Task: estimate the r2SCAN+D4 result for 1T-HfS₂.
Answer: density 5.90 g/cm³ and energy above competing phases -90 meV/atom
Measurements on it find a density of 6.03 g/cm³.

Task: estimate the r2SCAN result for RhAsTe (P2₁3, #198).
Answer: density 8.49 g/cm³ and cohesive energy 4.08 eV/atom
Experiment gives RhAsTe (pyrite type, Pa-3) a density of 8.66 g/cm³ (298 K, X-ray density).

Task: estimate the r2SCAN+rVV10 result for Li₅SbO₅ (C2/m, #12).
Answer: density 3.97 g/cm³, energy above competing phases 79 meV/atom and cohesive energy 4.28 eV/atom

Q: What does r2SCAN give for AlMn₃O₆ (Pna2₁, #33)?
A: The density is 4.63 g/cm³, the cohesive energy is 5.37 eV/atom and the states at Fermi level is 0.058 per eV per atom.

Q: What does r2SCAN give for Co₄YB₄ (P4₂/nmc, #137) (non-spin-polarized)?
A: The density is 7.12 g/cm³, the cohesive energy is 5.72 eV/atom and the states at Fermi level is 0.612 per eV per atom.

Q: What does r2SCAN give for Lu2AgNbO6 (Pnnm)?
A: The density is 7.99 g/cm³, the energy above competing phases is 60 meV/atom and the cohesive energy is 6.49 eV/atom.

Q: What does r2SCAN+rVV10 give for NdSbTe (P4/nmm, #129)?
A: The density is 7.31 g/cm³, the energy above competing phases is -95 meV/atom and the states at Fermi level is 0.22 per eV per atom.

Task: estimate the r2SCAN+rVV10 result for MnP-type NiSi (Pnma, #62).
Answer: density 6.10 g/cm³, energy above competing phases -28 meV/atom, cohesive energy 5.35 eV/atom and states at Fermi level 0.25 per eV per atom
Experimentally, it has a density of 5.93 g/cm³.

Task: estimate the HSE06 result for Dy₂Sr₃O₆ (R3̄c, #167).
Answer: density 6.46 g/cm³ and energy above competing phases 116 meV/atom

Task: estimate the r2SCAN+rVV10 result for ZnHgCs₂F₆ (P4/mmm, #123).
Answer: density 6.43 g/cm³, energy above competing phases 15 meV/atom and cohesive energy 3.47 eV/atom

Q: What does PBE give for cubic perovskite VRbF₃?
A: The density is 4.26 g/cm³, the energy above competing phases is 78 meV/atom and the cohesive energy is 4.55 eV/atom.

Task: estimate the r2SCAN+rVV10 result for RbFeN (P4/nmm).
Answer: density 4.03 g/cm³, energy above competing phases 58 meV/atom, cohesive energy 3.61 eV/atom and states at Fermi level 0.42 per eV per atom

Q: What does r2SCAN give for IrTa₂ (P6₃/mmc, #194)?
A: The density is 18.19 g/cm³, the energy above competing phases is 244 meV/atom, the cohesive energy is 8.01 eV/atom and the states at Fermi level is 0.73 per eV per atom.

Q: What does r2SCAN give for ReHfB₄ (Cmmm, #65)?
A: The density is 11.76 g/cm³, the energy above competing phases is 216 meV/atom, the cohesive energy is 6.99 eV/atom and the states at Fermi level is 0.22 per eV per atom.

Q: What does r2SCAN give for Ga₂Ru₂LaB (P4/mmm, #123)?
A: The density is 8.20 g/cm³ and the states at Fermi level is 0.24 per eV per atom.

Q: What does r2SCAN+rVV10 give for La3Ge2Br2Cl (C2/m) (no spin)?
A: The density is 5.38 g/cm³, the cohesive energy is 4.87 eV/atom and the states at Fermi level is 0.306 per eV per atom.

Task: estimate the r2SCAN result for AuTlNa₂O₂ (Pnnm, #58).
Answer: density 7.66 g/cm³, energy above competing phases 69 meV/atom and cohesive energy 3.18 eV/atom

Q: What does PBEsol give for FeRb₂F₄ (I4/mmm, #139)?
A: The density is 4.21 g/cm³.

Q: What does PBE give for Nd₂Sb (I4/mmm, #139)?
A: The density is 7.32 g/cm³, the energy above competing phases is 17 meV/atom and the states at Fermi level is 1.25 per eV per atom.

Task: estimate the r2SCAN+rVV10 result for VFeOF₆ (P2₁, #4).
Answer: density 3.23 g/cm³ and cohesive energy 4.76 eV/atom

Q: What does r2SCAN give for cinnabar (HgS)?
A: The density is 7.62 g/cm³ and the cohesive energy is 1.95 eV/atom.
In experiments on HgS (P3221), the density is 8.1 g/cm³ (cinnabar). In experiments on HgS (phase not stated), the cohesive energy is 391 kJ/mol (heats of formation).

Q: What does r2SCAN give for Lu₂NaO₂N (P3̄m1, #164)?
A: The density is 8.81 g/cm³, the energy above competing phases is 2 meV/atom and the cohesive energy is 6.10 eV/atom.

Q: What does r2SCAN+U give for Ba2CrRuO6 (P-6m2)?
A: The density is 6.46 g/cm³ and the energy above competing phases is 16 meV/atom.

Task: estimate the r2SCAN result for Nb₂TiGe₂ (Cmmm, #65).
Answer: density 7.65 g/cm³, energy above competing phases 17 meV/atom, cohesive energy 5.65 eV/atom and states at Fermi level 0.32 per eV per atom